First-principles data

r²SCAN+rVV10 predicts that Sr$_5$CaTe$_6$ (space group C2/m, monoclinic) has an isochoric specific heat at 298 K of 0.235 J/(g K). r²SCAN gives ordered SrZr$_{0.5}$Ti$_{0.5}$O$_3$ (space group Fm$\bar{3}$m, cubic) a volume of 13 Å³/atom. GGA-PBEsol gives Cs2NaLiZn2O4 (space group Cm) a static permittivity of 13. r²SCAN predicts that La$_6$MnSn$_2$S$_{14}$ (space group P3, trigonal) (temp. 600 K) has a lattice thermal conductivity of 0.79 W/(m K), an isotopically pure lattice thermal conductivity of 0.79 W/(m K), a lattice thermal conductivity in 100 nm grains of 0.68 W/(m K), a lattice thermal diffusivity of 0.47 mm²/s, an isochoric heat capacity of 1.66 MJ/(m³ K) and a heat capacity weighted anharmonic linewidth percent of frequency of 6.8. r²SCAN gives Ti$_2$BN (space group Cmcm, orthorhombic) a lowest optical phonon at the zone centre (negative if imaginary) of 181.2 cm⁻¹. r²SCAN predicts that Cs$_4$Cu$_3$Ag (space group Pmm2, orthorhombic) ((001) biaxial strain, ε = -1%) has a lowest optical phonon at the zone centre (negative if imaginary) of 14.88 cm⁻¹. r²SCAN predicts that CrHfN$_2$ (space group I4$_1$/amd, tetragonal) has a states at the Fermi level of 0.30 per eV per atom. r²SCAN with HSE06 band edges predicts that the point defect V$_{Mo}$ in alpha-Bi$_2$Mo$_3$O$_{12}$ (Wyckoff position 4e (0.26, 0.13, 0.8), at the chemical potential limit most favorable to the defect) has a formation energy with Fermi level in mid gap of 5.08 eV. r²SCAN gives FeCo$_4$Al$_5$ (space group P4/mmm, tetragonal) a highest phonon frequency of 432 cm-1, a mean phonon frequency of 277 cm-1, a Debye temperature of the mean phonon frequency of 532 K, a widest phonon gap of 12 cm-1, a zero point energy of 51.6 meV/atom and an isochoric specific heat at 298 K of 0.500 J/(g K). HSE predicts that ordered K$_{0.5}$Na$_{0.5}$MgSi$_2$O$_5$F (space group C2/m, monoclinic) has a calculated least direct gap of 7.27 eV. HSE gives K$_2$Th$_2$PuTe$_6$ (space group C2/m, monoclinic) a calculated least direct gap of 0.42 eV. r²SCAN predicts that Ta$_3$Nb$_4$Zn (space group P4/mmm, tetragonal) has a states at the Fermi level of 1.14 per eV per atom. r²SCAN+rVV10 gives CsHg$_2$InBr$_4$ (space group P1, triclinic) an energy of formation of -1.0 eV/atom. HSE12s predicts that the (001) surface of VSi2O6 (space group C2/c) (7.5 Å film) has a largest spin moment on one atom of 1.657 μB. r²SCAN+DMFT at 600 K with a fixed double counting gives MnAu$_7$ (space group Fm$\bar{3}$m, cubic) (double counting: fixed, bands: r2scan, kelvin: 600) (remark: sensitive to the assumed scattering) a paramagnet's power factor at 600 K by DMFT of 46.1 μW/(cm K²). r²SCAN gives GdCuAl (space group P$\bar{6}$2m, hexagonal) a permittivity at 633 nm (ε1) of -0.80 and a permittivity at 633 nm (ε2) of 22. r²SCAN+rVV10 with HSE06 band edges gives the SiC (110) (F$\bar{4}$3m)/CuAlTe$_2$ (110) (I$\bar{4}$2d) interface a valence offset (film less substrate) of -0.84 eV and a conduction offset (film less substrate) of -0.73 eV. DEVSIM and ngspice, from AMSET on HSE06's bands predicts that Pb2Se11 (space group P1) (level: amset-hse06, length: 12, thickness: 3, oxide: 0.7, gates: 2, supply: 0.6, off: -8) has a delay of one stage of the ring of 5.1 ps and an energy that one stage of the ring takes in a cycle of 2.47 fJ. r²SCAN+U+rVV10 gives C$_2$H$_6$MnO$_6$ (space group P2$_1$/c, monoclinic) a shear modulus of 11.0 GPa, a Young's modulus of 28.8 GPa, a Poisson ratio of 0.31, a density of 2.07 g/cm³, a hydrostatic bulk modulus of 23.7 GPa and a universal anisotropy index of 0.75. PET-OMat-S (machine-learned potential) predicts that Ti$_2$InN (space group R3m, rhombohedral) has a volume of 15 Å³/atom. r²SCAN predicts that MoRu$_4$Co$_3$ (space group Cmm2, orthorhombic) has a lattice constant a of 5.331 Å, a lattice constant b of 8.319 Å, a lattice constant c of 4.611 Å, a density of 10.99 g/cm³, a mean distance to the nearest neighbour of 2.561 Å and a shortest distance from Co to its first shell of neighbours of 2.539 Å. r²SCAN predicts that LaRhSiN (space group P4/nmm) has a shear modulus of 79.0 GPa, a Young's modulus of 203 GPa, a Poisson ratio of 0.29, a density of 7.17 g/cm³, a hydrostatic bulk modulus of 158 GPa and a universal anisotropy index of 0.22. r²SCAN + spin-orbit coupling predicts that Sr5Bi2O2 (space group P4/mmm) (remark: The undoped crystal's own electrons and holes change the coefficient by 10 μV/K or more up to 10¹⁸ per cm³ at 600 K and up to 10¹⁹ at 900 K, and the second set's often at heavier doping and lower temperature too. Those values hang on the gap, and on giving electrons and holes the same relaxation time. r2SCAN usually makes a gap too narrow. HSE06 gives these bands a gap of 0.63 eV) has a undoped conductivity over relaxation time (a, 300 K) of 9.5e-05 ×10¹⁸ per Ω m s, a undoped conductivity over relaxation time (a, 600 K) of 0.023 ×10¹⁸ per Ω m s, a undoped conductivity over relaxation time (a, 900 K) of 0.18 ×10¹⁸ per Ω m s, a undoped conductivity over relaxation time (c, 300 K) of 0.00014 ×10¹⁸ per Ω m s, a undoped conductivity over relaxation time (c, 600 K) of 0.037 ×10¹⁸ per Ω m s and a undoped conductivity over relaxation time (c, 900 K) of 0.33 ×10¹⁸ per Ω m s. r²SCAN+DMFT at 600 K predicts that layered LiTiO$_2$ (double counting: following, kelvin: 600) has a magnetic ions' share of the states at the poorer edge of the gap by DMFT, taken as 0 if there is no gap or a wide band sets it of 0.00 %.